DFT results

Experimentally, Co2B (I4/mcm) has a heat capacity of 58.98 J/(mol K) (298 K).
Task: estimate the r²SCAN result for Co2B (space group I4/mcm).
Answer: heat capacity at constant pressure at 300 K 63.6 J/(mol K), specific heat at 300 K 0.495 J/(g K) and electrons part of heat capacity 1.2 J/(mol K)

Task: estimate the r²SCAN result for Y3Al2 (space group P42/mnm).
Answer: heat capacity at constant pressure at 300 K 123.0 J/(mol K), specific heat at 300 K 0.383 J/(g K) and electrons part of heat capacity 3.0 J/(mol K)

Task: estimate the r²SCAN result for Zr5NiSb3 (space group P63/mcm).
Answer: heat capacity at constant pressure at 300 K 222.3 J/(mol K), specific heat at 300 K 0.252 J/(g K) and electrons part of heat capacity 3.6 J/(mol K)

Q: What does r²SCAN give for CoNi$_{3}$Si$_{8}$ (space group Pm-3m, #221)?
A: The heat capacity at constant pressure at 300 K is 256 J/(mol K), the specific heat at 300 K is 0.557 J/(g K) and the electrons part of heat capacity is 1 J/(mol K).

As measured, Nb5Si3 (I4/mcm) has a heat capacity of 181.4 J/(mol K) (298.15 K).
Q: What does r²SCAN give for Nb$_{5}$Si$_{3}$ (space group I4/mcm, #140)?
A: The heat capacity at constant pressure at 300 K is 178.4 J/(mol K), the specific heat at 300 K is 0.325 J/(g K) and the electrons part of heat capacity is 2.4 J/(mol K).

Q: What does r²SCAN give for Mo$_{2}$CoB$_{2}$ (space group Immm, #71)?
A: The heat capacity at constant pressure at 300 K is 99.5 J/(mol K), the specific heat at 300 K is 0.365 J/(g K) and the electrons part of heat capacity is 2.0 J/(mol K).

Task: estimate the r²SCAN result for Chevrel-phase Mo$_{3}$Te$_{4}$.
Answer: heat capacity at constant pressure at 300 K 170.1 J/(mol K), specific heat at 300 K 0.213 J/(g K) and electrons part of heat capacity 2.1 J/(mol K)

Q: What does r²SCAN give for L12 MnNi$_{3}$ (space group Pm-3m, #221)?
A: The heat capacity at constant pressure at 300 K is 94.4 J/(mol K), the specific heat at 300 K is 0.409 J/(g K) and the electrons part of heat capacity is 1.6 J/(mol K).

As measured, AuSb2 (Pa-3) has a heat capacity of 18.5 cal/(mol K) (298 K).
Task: estimate the r²SCAN result for AuSb$_{2}$ (space group Pa-3, #205).
Answer: heat capacity at constant pressure at 300 K 75.0 J/(mol K), specific heat at 300 K 0.170 J/(g K) and electrons part of heat capacity 0.9 J/(mol K)

Q: What does r²SCAN give for ScFe$_{6}$Ga$_{6}$ (space group Immm, #71)?
A: The heat capacity at constant pressure at 300 K is 311 J/(mol K), the specific heat at 300 K is 0.389 J/(g K) and the electrons part of heat capacity is 4 J/(mol K).

Q: What does r²SCAN give for MAX-phase Zr$_{2}$InN?
A: The heat capacity at constant pressure at 300 K is 90.0 J/(mol K), the specific heat at 300 K is 0.289 J/(g K) and the electrons part of heat capacity is 1.2 J/(mol K).

Experiment gives Cr (Im-3m) a heat capacity of 23.3 J/(mol K) (bcc, 293 K).
Q: What does r²SCAN give for bcc Cr?
A: The heat capacity at constant pressure at 300 K is 22.8 J/(mol K), the specific heat at 300 K is 0.439 J/(g K) and the electrons part of heat capacity is 0.1 J/(mol K).

In experiments on CoB (Pnma), the heat capacity is 34.6 J/(mol K) (B27, 298 K).
Q: What does r²SCAN give for CoB (space group Pnma)?
A: The heat capacity at constant pressure at 300 K is 36.4 J/(mol K), the specific heat at 300 K is 0.523 J/(g K) and the electrons part of heat capacity is 0.4 J/(mol K).

Q: What does r²SCAN give for NiCu3 (space group Cmmm)?
A: The heat capacity at constant pressure at 300 K is 96.8 J/(mol K), the specific heat at 300 K is 0.389 J/(g K) and the electrons part of heat capacity is 1.6 J/(mol K).

Q: What does r²SCAN give for MoRu$_{7}$ (space group P-6m2, #187)?
A: The heat capacity at constant pressure at 300 K is 191.2 J/(mol K), the specific heat at 300 K is 0.238 J/(g K) and the electrons part of heat capacity is 4.0 J/(mol K).

Q: What does r²SCAN give for ScGe (space group Cmcm, #63)?
A: The heat capacity at constant pressure at 300 K is 48.0 J/(mol K), the specific heat at 300 K is 0.408 J/(g K) and the electrons part of heat capacity is 0.6 J/(mol K).